Computed values

compound & symmetry & system & theory & four-phonon scattering rate of heat-carrying phonons normalized to their total rate at room temperature (Boltzmann equation, r2SCAN functional) [%] & MFP below which phonons contribute 50% of κ$_{lat}$ at room temperature (r²SCAN, BTE) [nm] \\
\hline
AsSc$_{3}$Te$_{3}$ & I4$_{1}$32, No. 214 & temperature: 300 & r2SCAN & 4.6 & 103.4 \\
SrTeO3 & Pnnm & temperature: 300 & r2SCAN & 42.1 & 3.4 \\
AgCu2Cd2V3O12 & I41/a & temperature: 300 & r2SCAN & 13.7 & 4.0 \\